Calculated properties

LaYCuSi3 (space group Fmmm, orthorhombic) by r²SCAN -> resistivity–mean free path product along the worst axis 34.1 ×10⁻¹⁶ Ω m²
RaBr2F8 (space group I-4) by r²SCAN -> calculated Eg 3.9 eV
ScNbO4 (space group Pnc2), Cl on O's site, site 4c at 0.19 0.21 0.29, in the growth that favours it most by r2SCAN with HSE06 band edges (remark: further charges may be stable) -> formation energy in the 0 charge state with the Fermi level at the valence band maximum 2.29 eV
Ba4NpS6 (space group R-3c, rhombohedral) by r2SCAN+rVV10 -> C11 71.1 GPa, C12 31.8 GPa, C13 29.9 GPa, C33 97.5 GPa, C44 29.7 GPa, C14 0.9 GPa
A15 Nb3Bi by r2SCAN+rVV10 -> bulk modulus B 173 GPa
MnSn5Se6 (space group C2/m, monoclinic) by r2SCAN+rVV10 -> number of 3d electrons per manganese atom in filled states 5.3, normalized first moment of the occupied Mn 3d projected density of states about the VBM -3.66 eV, number of 5s electrons per tin atom in filled states 1.9, normalized first moment of the occupied Sn 5s projected density of states about the VBM -6.24 eV, number of 5p electrons per tin atom in filled states 1.7, number of 4p electrons per selenium atom in filled states 4.6
CrNi2Ir (space group I-4m2, tetragonal) by r²SCAN -> optical dielectric constant (real part, 633 nm) -7.6, optical dielectric constant (imaginary part, 633 nm) 31
Ga2AlPAs2 (space group P3m1, trigonal), ε_biax = +1.5% in the (0001) plane by r²SCAN -> lowest zone-centre optic mode frequency (negative when imaginary) 61.52 1/cm, mean κ_lat (T = 300 K) 34.24 W/m·K, κL perpendicular to c at 300 K 38.03 W/m·K, c-axis phonon thermal conductivity κph at T = 300 K 26.67 W/m·K, κl,avg (300 K, no isotope scattering) 34.92 W/m·K
Cu3BS4 (space group I-42m) by GGA-PBEsol -> bulk resistivity at room temperature 30 uOhm cm
Tl2LaCl5 (space group Pnma, orthorhombic) by r2SCAN+rVV10 -> volume per atom 28 Å^3/atom
In2SnI2Br2 (space group C2/m, monoclinic) by r2SCAN+rVV10 shifted to the HSE06 gap -> RI (long-wavelength limit) 2.64, electronic contribution to the dielectric constant 6.96, real refractive index (589 nm) 3.04, static electronic birefringence 0.341, Δn at 589 nm 0.711, energy at which direct absorption first reaches 1 per micrometre 1.76 eV
CoAsO4 (space group C2/m, monoclinic) by r2SCAN+U+rVV10 -> electron mass 3° off the c-axis 0.71 mₑ, me*[010] 1.3 mₑ, electron effective mass at 3° from the normal to the bc plane 5.4 mₑ
Ba4B2ON4 (space group Cmce, orthorhombic), nitrogen antisite on the boron site by r2SCAN with HSE06 band edges (remark: further charges may be stable) -> no. of unpaired electrons for defect charge +2 0.00, no. of unpaired electrons for defect charge 0 0.00, no. of unpaired electrons for defect charge -1 1
cuprite red copper oxide by r²SCAN -> ⟨ε_static⟩ 9.2, mean polar optical phonon energy 52 meV, mean energy of the phonon modes ⟨Eph⟩ 34 meV; vs observed: static permittivity = 7.6 (cuprite, at 1 MHz)
Ti5Cr3C2N2 (space group C2, monoclinic) by r²SCAN (remark: doubtful) -> density of states within about 0.4 eV of the Fermi energy 0.519 states/eV per atom, spin polarization near the Fermi level 9.89 %, maximum local spin moment 2.432 μB
ScZr5N6 (space group C2/m, monoclinic) by HSE -> density of states within about 0.4 eV of the Fermi energy 0.239 states/eV per atom
beta-NiMn, +1.5% [001] uniaxial strain by BLYP -> density of states within about 0.2 eV of the Fermi energy 0.772 states/eV per atom, mean carrier speed at the Fermi energy 3.305 10⁵ m/s, spin polarization near the Fermi level -63.71 %, maximum local spin moment 3.534 μB, strain energy -0.185 meV atom⁻¹, uniaxial tensile stress (negative in compression) -0.039 GPa
CrFeB3 (space group Cmcm) by r²SCAN -> bulk modulus B 245 GPa
Er3Ni6Ga2 (space group Im-3m, cubic) by r²SCAN -> electron–phonon mass-enhancement parameter λ 0.44, share of the total EPC constant due to the three lowest-frequency phonon branches 4 %, superconducting transition temperature neglecting 4f magnetic moments 0.54 K, anisotropic superconducting Tc neglecting 4f magnetic moments 0.80 K, Tc (McMillan, no 4f moments) 0.60 K, critical temperature Tc from the Allen–Dynes formula with the 4f electrons treated as nonmagnetic 0.61 K
RaMn(CO3)F2 (space group P63/m) by r2SCAN+U -> conduction-band effective mass parallel to the ab plane 0.46 mₑ, electron effective mass along the c axis 0.65 mₑ
Mn2CoSi (space group I4/mmm, tetragonal) by r2SCAN + spin-orbit coupling -> Co orbital moment for magnetization along the c axis 0.028 μB
Rb2Pb2PaS6 (space group C2/m, monoclinic) by r2SCAN+rVV10 -> ε2^inter(0.5 eV) 4.7, ε2^inter(0.75 eV) 0.90, ε2^inter(1 eV) 1.8, ε2^inter(1.25 eV) 1.6, ε2^inter(1.5 eV) 0.94, ε2^inter(2 eV) 0.34
AcMgTlH (space group P4/nmm, tetragonal) by r²SCAN -> R at λ = 450 nm 59 %, R at λ = 550 nm 51 %, R at λ = 633 nm 47 %, R at λ = 650 nm 46 %
Ba4Ni (space group Fdd2, orthorhombic) by GGA-PBEsol -> heat of formation 0.0 eV per atom
PtTeSe/WSi2N4 bilayer by r2SCAN+rVV10 with HSE06 band edges (remark: this method failed a lab check: barrier for holes) -> valence band offset (WSi2N4 relative to PtTeSe) -0.0889 eV
Sr4Se3S (space group P4/mmm, tetragonal), nitrogen dopant on a selenium site, 2g site at (0, 0, 0.25), under growth conditions most favorable to the defect by r2SCAN+rVV10 with HSE06 band edges -> formation energy in the +1 charge state with the Fermi level at the valence band maximum 1.19 eV, formation energy in the 0 charge state with the Fermi level at the valence band maximum 1.58 eV, formation energy in the -1 charge state with the Fermi level at the valence band maximum 3.04 eV
Ca2IrInN (space group P4/mmm, tetragonal) by r²SCAN -> Ca 3d partial density of states at the Fermi level per eV per Ca atom 0.28, Ir 5d partial density of states at the Fermi level per eV per Ir atom 0.66, In 5s partial density of states at the Fermi level per eV per In atom 0.11, In 5p partial density of states at the Fermi level per eV per In atom 0.75, N 2p partial density of states at the Fermi level per eV per N atom 0.31
C3H7MnNO6 (space group Pna21) by HSE -> calculated Eg 4.9 eV
Ti2Ni2Pd2InAl (space group P-4m2, tetragonal) by r²SCAN -> number of 3d electrons per titanium atom in filled states 2.8, DOS-weighted average of E − EF over occupied Ti 3d states -2.30 eV, number of 3d electrons per nickel atom in filled states 8.9, DOS-weighted average of E − EF over occupied Ni 3d states -1.96 eV, number of 4d electrons per palladium atom in filled states 9.2, DOS-weighted average of E − EF over occupied Pd 4d states -4.10 eV
Hf4GaC2P (space group P-6m2, hexagonal) by r²SCAN -> ⟨ε2^inter⟩ (800–2500 nm) 17
C12H10Cl2N2O2 (space group P-1, triclinic) by r2SCAN+rVV10 -> average QTAIM atomic volume of C 9.4 Å³, average QTAIM atomic volume of H 6.2 Å³, average QTAIM atomic volume of O 15.7 Å³, average QTAIM atomic volume of N 12.6 Å³, average QTAIM atomic volume of Cl 30.3 Å³
Sc5Co4Sn (space group P4/mmm) by r²SCAN -> ⟨ε2^inter⟩ (800–2500 nm) 22